Calculated properties

Mn2HfSe4 [C2/c] by r²SCAN+rVV10 => ΔH$_f$ -1.1 eV atom⁻¹
CdP2 [P21/c] by r2SCAN => energy above the convex hull 10 meV atom⁻¹, E$_{coh}$ 2.81 eV atom⁻¹, mass per unit volume 4.11 g/cm³ [measured: CdP2 (α, Pna21): density = 4.18 g/cm³ (single crystal, X-ray)]